Simulation summary

Crystal; Space group; Method; Remark; Result
Co2Cu4Al; C2/m; DFT (PBEsol); another spin order may be lower; total spin moment 1.67 μB/formula unit
Mg2PN3; Cc; DFT (r2SCAN); -; magnetic moment 0.00 μB/formula unit
SrLa2Co2ThO8; P4/nbm; hybrid DFT (HSE06); -; total magnetic moment 0.00 μB per formula unit
MnZnGe; P4/nmm; DFT (r2SCAN); the magnetic order is undecided; net moment 0.00 μB/formula unit
SnNb2O5; P1; r2SCAN+rVV10; -; net magnetic moment 0.00 μB per formula unit
Lu3SbSe6; Fdd2; r2SCAN+rVV10; -; total magnetic moment 0.00 μB/formula unit
NiSbAs; Pmn2_1; r2SCAN+rVV10; -; net moment per formula unit 0.00 μB
Sr3CaTi4O12; Pm; DFT (r2SCAN); -; magnetic moment 0.00 μB/formula unit
PbBeF6; P2_1/c; DFT (r2SCAN); -; total spin moment 0.00 μB per formula unit
A15 Nb3Ge; Pm-3n; revPBE; -; magnetic moment 0.00 μB/formula unit
InAlSb2O8; C2/c; PBE0; -; net magnetic moment 0.00 μB/formula unit
CrNiSi2; P2_1; DFT (r2SCAN); -; magnetic moment 1.79 μB per formula unit
Sc3NiSi3; Pnma; DFT (r2SCAN); -; magnetic moment per formula unit 0.26 μB
Ca3IrO6; Fm-3m; DFT (PBEsol); another spin order may be lower; net moment 1.27 μB/formula unit
Li2AgAsSe4; I-4; DFT (r2SCAN); -; total spin moment per formula unit 0.00 μB
Na3Tl3CoBr8; R-3m; r2SCAN+U+rVV10; -; total spin moment 0.00 μB per formula unit